r2SCAN+U+rVV10 run on CsAg2MoCl8 (P-1) finished: mean Bader atomic volume of cesium = 36.0 Å³, mean Bader atomic volume of silver = 19.3 Å³, mean Bader atomic volume of molybdenum = 12.2 Å³, mean Bader atomic volume of chlorine = 28.5 Å³
r2SCAN+rVV10 run on Rb₃Nd₂TmTe₆ (C2/m, no. 12) (remark: 4f levels left out) finished: E_hull = 3 meV per atom, D_calc = 5.41 g/cm³
HSE06 run on CaCoP2O7 (P-1), (001) surface, ending in O over O and CaP, from the bulk band edges finished: VBM depth below vacuum = 8.46 eV
r2SCAN+rVV10 run on La₆IrSe₃S₂ (C2/m, no. 12) finished: V_zz at the S nucleus = 0.29 ×10²¹ V/m², EFG asymmetry parameter η at the S site = 0.23, S quadrupolar coupling magnitude = 0.489 MHz, highest ν_NQR(S) = 0.247 MHz
r2SCAN run on Nb₅Rh₆Pd (Immm, no. 71) finished: intraband plasma frequency = 3.46 eV, root-mean-square Fermi velocity = 2.74 ×10⁵ m/s, ρ·λ = 13.4 ×10⁻¹⁶ Ω m², ħω_p,min = 2.95 eV, maximum plasma frequency = 3.98 eV, ρλ along the most favorable axis = 10.4 ×10⁻¹⁶ Ω m²
r2SCAN run on ThAl₃(0001) (P6₃/mmc, no. 194) finished: workfunction = 3.84 eV
r2SCAN run on LaAcCoAlO₆ (R3, no. 146), NM calculation finished: D_calc = 8.13 g/cm³, atomisation energy per atom = 6.35 eV per atom
r2SCAN run on InO (I4/mmm), +1% biaxial strain in the (001) plane finished: cell volume per atom = 18.5 Å³ per atom
r2SCAN+rVV10 run on Li2CdGeO4 (Pmn21), (010) surface finished: surface χ (semilocal DFT) = 3.53 eV, VBM depth below vacuum (semi-local functional) = 6.59 eV
r2SCAN+rVV10 run on Cd0.625Pd0.375Se (P63mc), random alloy (remark: The cell didn't keep the structure that is given, since its atoms moved up to 1.2 Å from their sites, the atoms of one kind of site moved 0.47 Å together and it was strained by 12%, so its values are those of a distorted form) finished: mean magnitude of m_s(Pd) inside atomic spheres = 0.07 Bohr magnetons
PBEsol run on RuRhPtAl3 (Amm2) finished: Debye characteristic temperature from elastic data = 469.1 K
BLYP+D3 run on Zn₃HgGe₂Te₈ (C2, no. 5) finished: calculated VBM–CBM gap = 0.29 eV